formula & space group & theory & strongest infrared line [cm-1] & strongest infrared line's intensity [km/mol] & total infrared intensity [km/mol] & highest polar longitudinal frequency [cm-1] \\
\hline
AgGaSnS₄ & I4̄ & r2SCAN+rVV10 and r2SCAN & 324 & 865 & 1877 & 380 \\
Mg2Ga2Se4S & P-3m1 & r2SCAN+rVV10 and r2SCAN & 234 & 1330 & 2869 & 354 \\